Mg₂PbSe₂S (Cmc2₁) by PET-OMAD-S (machine-learned potential) → unit-cell volume 671.4 Å³, number of atoms in the cell 24, volume per atom 27.97 Å³
cubic perovskite BaBiO₃ by SevenNet-0 (machine-learned potential) → cell volume 86.85 Å³, number of formula units Z 1, volume per atom 17.37 Å³